{"compound": "Cs2AuBi", "space_group": "Cmcm, orthorhombic", "method": "PET-OMAD-S (machine-learned potential)", "V/N [A^3/atom]": 41.8}
{"compound": "Ra5SrO6", "space_group": "C2/m, monoclinic", "method": "DFT-r2SCAN", "V/N [A^3/atom]": 22.4}
{"compound": "KTlMn2Br6", "space_group": "C2/c, monoclinic", "method": "r2SCAN+U+rVV10", "V/N [A^3/atom]": 32.9}
{"compound": "Pt7Cu3", "space_group": "C2/m", "method": "DFT-r2SCAN", "V/N [A^3/atom]": 14.3}
{"compound": "WSeTe", "space_group": "P63mc, hexagonal", "method": "rev-vdW-DF2", "V/N [A^3/atom]": 22.9}
{"compound": "Tl2ScCl5", "space_group": "Cmcm, orthorhombic", "method": "r2SCAN+rVV10", "V/N [A^3/atom]": 33.4}
{"compound": "MgAg2Zn6", "space_group": "C2/m", "method": "DFT-r2SCAN", "V/N [A^3/atom]": 15.6}
{"compound": "CrHfSnO6", "space_group": "P-31c, trigonal", "method": "r2SCAN+U", "V/N [A^3/atom]": 11.1}